Simulation summary

Formula & Space group & Method & Magnetic moment [μB/formula unit] \\
\hline
CdPd2Hf & #225 & r²SCAN & 0.00 \\
NaAu & Fd-3m & GGA-PBE & 0.00 \\
Pt3PdS4 & #65 & r²SCAN+rVV10 & 0.00 \\
U2MnO6 & #12 & r²SCAN+U & 7.00 \\
MoMnY2O6 & #14 & r²SCAN+U & 3.0 \\
Hf2SrO5 & #14 & r²SCAN & 0.00 \\
Cs3YF6 & Pm-3n & r²SCAN & 0.00 \\
AlNi4Mg12Ca2LiO20 & #8 & r²SCAN+U+rVV10 & 0.00 \\